r2SCAN+rVV10 predicts that Ba2SrIr (space group Immm) has a stiffness matrix element C44 of 6.9 GPa, a stiffness matrix element C55 of 5.9 GPa and a stiffness matrix element C66 of 11.5 GPa.
r2SCAN gives hexagonal manganese diboride (space group No. 191) (remark: not the ground state; doubtful) a formation energy per atom of -0.27 eV per atom. In experiments on it, the formation enthalpy is -94.14 kJ/mol, or -0.3252 eV/atom (298 K).